Computed values

Li₂S in P6̄2m; r²SCAN+rVV10; conventional cell volume: 127.1 Å³; number of formula units Z: 3